DFT results

Q: What does r2SCAN+rVV10 give for Sc<sub>2</sub>Te<sub>5</sub>O<sub>13</sub> (P-1)?
A: The nearest-neighbour Te–O distance is 1.88 angstrom and the nearest-neighbour Sc–O distance is 2.02 angstrom.